{"compound": "Mn6Ru2Cu", "space_group": "I4/mmm", "system": "transition: Néel", "method": "PBE linear response, mean field", "T_N^MFA (linear response) [K]": 1038}
{"compound": "trigonal radium ruthenium oxide RaRu₂O₆", "space_group": "P3̄1m, no. 162", "method": "r2SCAN linear response, mean field", "T_N^MFA (linear response) [K]": 942}